First-principles data

Al₂MnS₂Se₂ in P1 by M08-HX (remark: another spin order may be lower) → total magnetic moment 5.00 μB per formula unit
GaMg₂ in P6̄2c by r2SCAN → net moment 0.00 μB/formula unit
Au₄BaRb₂ in I4̄2d by r2SCAN → magnetic moment per formula unit 0.00 μB
low-cristobalite GaPO₄ by r2SCAN → total magnetic moment 0.00 μB per formula unit
CuP₂VSe₆ in C2 by rev-vdW-DF2 (remark: another spin order may be lower) → magnetic moment 2.00 μB per formula unit
Mo₂ThSi₂C in P4/mmm by r2SCAN → net moment 0.00 μB/formula unit
NbTiInBaO₆ in R3m by r²SCAN+rVV10 → magnetic moment per formula unit 0.00 μB
ZnTa₂Zr in P4/nmm by r2SCAN → total spin moment 0.00 μB/formula unit
ScTiAl in P63/mmc by r2SCAN → total spin moment 1.8 μB/formula unit
Zn₃K₂SiAs₄ in C222 by r²SCAN+rVV10 → net moment 0.00 μB/formula unit
Cu3AlSiSe5 in Cc by HSE06 → net magnetic moment 0.00 μB/formula unit
A15 V3Sn in Pm-3n by PBEsol → magnetic moment 0.00 μB per formula unit
Ni₅Ir in C2/m by PBEsol → net moment 2.98 μB/formula unit
Fe₂₁O₂₃ in P1 by r²SCAN+U → magnetic moment 0.00 μB per formula unit
AuLa₂ in Pnma by PBE → magnetic moment 0.00 μB/formula unit
AlBe₃Cu₃SiTe₈ in P4̄ by r²SCAN+rVV10 → magnetic moment 0.00 μB/formula unit
OsCdNa₂N₄ in I4̄2m by r2SCAN → total spin moment per formula unit 0.00 μB
Cr₂MnS₄ in C2/m by revTPSS (remark: other calculations of this phase find no net moment) → total spin moment per formula unit 1.01 μB
AlTlSe₂ in I4/mcm by HSE06 → total magnetic moment 0.00 μB per formula unit
Sn₂Cs₃Br₇ in I4/mmm by r²SCAN+rVV10 → net magnetic moment 0.00 μB per formula unit
VBiCs₄Cl₁₂ in P3̄m1 by PBE → magnetic moment 0.29 μB per formula unit
Ni₂KRb₂O₄ in Cmcm by PBE+U → total spin moment per formula unit 0.00 μB
Sn₄Rh₂Ca in Pnma by r2SCAN → magnetic moment 0.00 μB/formula unit
NiZr₁₆As₁₅ in Im3̄m by r2SCAN → net magnetisation per formula unit 0.00 Bohr magnetons
Ag₄SiO₄ in P4₂/n by r2SCAN → net moment 0.00 μB/formula unit
Li₅NCl₂ in P3̄m1 by r2SCAN → net magnetisation per formula unit 0.00 Bohr magnetons
Sn₁₉Mn₁₈Sc₃ in P6/mmm by r2SCAN (remark: the magnetic order is undecided) → magnetic moment 0.00 μB per formula unit
Pa2Re in R-3m by optB86b-vdW → net moment 0.00 μB/formula unit
cubic Laves phase Ir₂U by LDA → magnetic moment per formula unit 0.88 μB
Ti3Pd4In2 in P-3m1 by MS-B86bl (remark: another spin order may be lower) → total spin moment 1.81 μB/formula unit
Ni₁₁V₆B₄C in C2/m by PBE (remark: another spin order may be lower) → magnetic moment 0.62 μB/formula unit
BeLa₂N₂ in I4/mmm by r2SCAN → total spin moment 0.00 μB per formula unit